Calculated properties

ZrV₂Te₆ (space group C2/m, No. 12) | r2SCAN+rVV10 | elastic constant C44: 19.0 GPa | elastic constant C55: 13.5 GPa | elastic constant C66: 20.6 GPa | elastic constant C15: -0.1 GPa | elastic constant C25: 4.4 GPa | elastic constant C35: 8.6 GPa
V₃Cr₂B₆ (space group Cmmm, No. 65) | DFT-r2SCAN | elastic constant C44: 234 GPa | elastic constant C55: 280 GPa | elastic constant C66: 245 GPa
La3SiTe2 (space group Immm) | r2SCAN+rVV10 | elastic constant C44: 21.4 GPa | elastic constant C55: 62.9 GPa | elastic constant C66: 20.9 GPa
C9H11BrN2O3 (space group P-1) | r2SCAN+rVV10 | elastic constant C11: 30.9 GPa | elastic constant C12: 12.4 GPa | elastic constant C13: 10.5 GPa | elastic constant C22: 19.1 GPa | elastic constant C23: 5.7 GPa | elastic constant C33: 40.9 GPa
KV(SO₄)₂ (space group C2/m, No. 12) | r2SCAN+U | elastic constant C44: 18.7 GPa | elastic constant C55: 16.9 GPa | elastic constant C66: 29.6 GPa | elastic constant C15: -7.7 GPa | elastic constant C25: -5.3 GPa | elastic constant C35: -5.4 GPa
CaMgGa3 (space group I-4m2) | DFT-r2SCAN | elastic constant C11: 103 GPa | elastic constant C12: 36.1 GPa | elastic constant C13: 23.2 GPa | elastic constant C33: 131 GPa | elastic constant C44: 45.3 GPa | elastic constant C66: 36.5 GPa
Sc₈P₄S₃ (space group C2/m, No. 12) | DFT-r2SCAN | elastic constant C11: 216 GPa | elastic constant C12: 33.9 GPa | elastic constant C13: 35.6 GPa | elastic constant C22: 211 GPa | elastic constant C23: 37.1 GPa | elastic constant C33: 209 GPa
VSiP (space group C2/m) | DFT-r2SCAN | elastic constant C46: -1.7 GPa
NaFeF3 (space group Pnma) | r2SCAN+U | elastic constant C11: 123 GPa | elastic constant C12: 51.7 GPa | elastic constant C13: 64.7 GPa | elastic constant C22: 106 GPa | elastic constant C23: 43.7 GPa | elastic constant C33: 97.8 GPa
Nb₄BC₂ (space group Cmcm, No. 63) | DFT-r2SCAN | elastic constant C11: 457 GPa | elastic constant C12: 174 GPa | elastic constant C13: 144 GPa | elastic constant C22: 400 GPa | elastic constant C23: 202 GPa | elastic constant C33: 452 GPa
Sr₃LaMnCrO₈ (space group Amm2, No. 38) | r2SCAN+U and HSE06 | elastic constant C11: 268 GPa | elastic constant C12: 88.6 GPa | elastic constant C13: 87.3 GPa | elastic constant C22: 263 GPa | elastic constant C23: 84.5 GPa | elastic constant C33: 273 GPa
Cs₃Mn₃V₄O₁₆ (space group P1̄, No. 2) | r2SCAN+U | elastic constant C11: 85.2 GPa | elastic constant C12: 27.0 GPa | elastic constant C13: 17.6 GPa | elastic constant C22: 108 GPa | elastic constant C23: 20.7 GPa | elastic constant C33: 50.0 GPa